Simulation summary

Task: estimate the r2SCAN+rVV10 result for Be3O(P2O7) in R3m.
Answer: net magnetic moment μ 0.00 μB/atom

Q: What does r2SCAN meta-GGA give for ordered In0.5Al0.5N in P3m1, No. 156 (-0.75% uniaxial deformation along [0001])?
A: The computed minimum direct band gap is 1.441 eV.
Measurements on In0.5Al0.5N (alloy, wurtzite, P63mc) find an optical gap of 2.56 eV (film, sputtered on sapphire, degenerate n-type 10^20-10^21 cm-3, Burstein-Moss shifted).

Task: estimate the PET-OMat-S (machine-learned potential) result for Ca_Y in AgYF4 in R-3m, No. 166 (1/4 substitution).
Answer: energy of substitution 2.95 eV

Q: What does DFT (PBE) give for CoVLi2As2 in P-4m2, No. 115?
A: The largest atomic magnetic moment is 1.02 μ_B, the μ_0M is 0.00 T, the abs(P(E_F)) is 0.0 % and the E(lowest non-FM order) − E(FM) is -32 meV per magnetic atom.

Q: What does r2SCAN meta-GGA give for SnZnLu in F-43m, No. 216 (remark: doubtful: it includes the strain energy of another functional's geometry)?
A: The heat of formation is -0.35 eV/atom.

Task: estimate the r2SCAN meta-GGA result for KMgZr2F11 in P1.
Answer: crystallographic density D_x 3.61 g/cm3 and cohesion energy 5.46 eV/atom

Q: What does r2SCAN meta-GGA give for Zn2GeO4 in I-42d, No. 122?
A: The electron band mass is 0.29 mₑ.

Q: What does r2SCAN meta-GGA give for Ni2MgLi2O5 in Cm, No. 8?
A: The crystallographic density D_x is 4.63 g/cm3, the cohesion energy is 4.65 eV/atom and the DOS at the Fermi level is 0.183 per eV per atom.